Simulation summary

Compound  Symmetry  Functional  Remark  Result
AsFe5  Cmmm  HSE  doubtful: it relaxed to a cell whose proportions differ from the given one's by over 8%  cell volume (12 atoms) 156.9 Å³
As2CuS6V  P1  r2SCAN+rVV10  -  cell volume 203.4 Å³; number of atoms in the cell 10
PtPaSe  P4/nmm  LDA  -  cell volume (6 atoms) 122.8 Å³
AlB3N2P2  Imm2  GFN1-xTB (tight binding)  -  cell volume 212.0 Å³; number of atoms in the cell 16
IrB  Pnma  LDA  -  cell volume 87.36 Å³; number of atoms in the cell 8
AlCu3In2Ir6  C2/m  PET-OMat-S (machine-learned potential)  -  cell volume 356.4 Å³; number of formula units Z 2; volume per atom 14.85 Å³
Hf2Na2PbTe6  C2/m  r2SCAN+rVV10  -  cell volume (22 atoms) 699.2 Å³; volume per atom 31.78 Å³
monoclinic InNbO4  -  rev-vdW-DF2  -  cell volume 148.9 Å³; number of formula units Z 2
CsKCl2  R-3m  r²SCAN  -  cell volume (hexagonal axes) 658.2 Å³; number of formula units Z 3; volume per atom 54.85 Å³
LaLi3  Fm-3m  PET-MAD-S 1.6 (machine-learned potential)  -  cell volume (Z = 4) 406.4 Å³
AuO2SeTl5  P4/mmm  SCAN+rVV10  -  cell volume (9 atoms) 253.8 Å³
D022 TiAl3  I4/mmm  PW91  -  cell volume 128.2 Å³; number of formula units Z 2; volume per atom 16.02 Å³